With r²SCAN, we obtain for Y2Ni4AuGe3 (P-4m2) a single-crystal elastic constant C11 of 184 GPa, a single-crystal elastic constant C12 of 80.8 GPa, a single-crystal elastic constant C13 of 131 GPa, a single-crystal elastic constant C33 of 168 GPa, a single-crystal elastic constant C44 of 44.8 GPa and a single-crystal elastic constant C66 of 33.1 GPa.
With r²SCAN, we obtain for CaNiZn4 (Pmma) a single-crystal elastic constant C44 of 37.3 GPa, a single-crystal elastic constant C55 of 23.5 GPa and a single-crystal elastic constant C66 of 51.7 GPa.